KTe (Pbam) / HSE06 hybrid DFT / theoretical Eg (direct) 1.570 eV
NaCl-type lithium iodide, (110) face, 8.4 Å thick / HSE06 hybrid DFT / theoretical Eg (direct) 4.748 eV; vs experiment: bulk LiI (Fm-3m): band gap 6.0 eV
KLi2NaRb4Te4 (I-42m), constrained to the Rb4NaAgLi2Te4 lattice / TPSSh / theoretical Eg (direct) 3.194 eV
MgV2O6 (C2/m) / HSE12s+SOC / theoretical Eg (direct) 4.854 eV
Zr2Pt2GaSb (I-42d), at 4 GPa / SCAN0 / theoretical Eg (direct) 2.305 eV
Bi2NiRuTi2 (I-42d), -0.8% (001) biaxial strain / HSE06 hybrid DFT / theoretical Eg (direct) 0.870 eV / hole effective mass (harmonic mean over directions) 0.508 mₑ / strain energy 1.769 meV atom⁻¹ / mean in-plane normal stress in the tension-positive convention -1.886 GPa
chalcopyrite-type CuN2P / CAM-B3LYP / theoretical Eg (direct) 6.961 eV
AgCdInSe3 (Cm) / r²SCAN+SOC / theoretical Eg (direct) 0.197 eV
BrF2Rb (P63/mmc), +2% biaxial strain in (0001), no Poisson relaxation / AM05 / theoretical Eg (direct) 2.673 eV
Li2NaP2Y (P-3m1) / vdW-DF-C09 / theoretical Eg (direct) 1.314 eV
Ge2SSeTe2 (P2) / PBEsol+SOC / theoretical Eg (direct) 0.361 eV
AuS2Sc (R-3m) / DFT-LDA / theoretical Eg (direct) 1.485 eV
CdHg3Se2Te2 (Pmm2), constrained to the Hg3ZnSe2Te2 lattice / HSE06 hybrid DFT / theoretical Eg (direct) 0.300 eV
Cs2SnTe4Zn (I-42m), (100) face, 9.0 Å thick / DFT-LDA / theoretical Eg (direct) 1.358 eV
Ag6SbPTe6 (R3m) / MS2 / theoretical Eg (direct) 0.664 eV
Ti2SnPtS8 (P3m1), -2.4% biaxial strain in the (0001) plane / evGW0@r²SCAN / theoretical Eg (direct) 1.652 eV
HfSnPtS6 (P312), sheet, 2 layers / HISS / theoretical Eg (direct) 2.962 eV
Li2MgCdP2 (P-4m2) / HSE06 hybrid DFT / theoretical Eg (direct) 2.238 eV / hole effective mass (harmonic mean over directions) 0.315 mₑ
3R-tungsten disulphide (R3m), uniaxial ε_[1-100] = +2.4%, ε⊥ = 0 / HSE06+D3(BJ) / theoretical Eg (direct) 2.177 eV; vs experiment: unstrained WS2 (3R, R3m): smallest direct gap 2.06 eV (77 K, A exciton transition energy, exciton binding not added)
K2CP2 (C2/m) / optB86b-vdW / theoretical Eg (direct) 1.774 eV
ferroelectric lithium tantalate / r2SCAN meta-GGA / theoretical Eg (direct) 4.381 eV; vs experiment: smallest direct gap 4.9 eV (298 K)
bcc sulphur hexafluoride (Im-3m) / DFT-LDA / theoretical Eg (direct) 6.585 eV
Cd6SnO8 (Fm-3m) / LC-ωPBE / theoretical Eg (direct) 6.619 eV
ordered Zn0.25Cd0.75Te (R3m) / r²SCAN0 / theoretical Eg (direct) 2.507 eV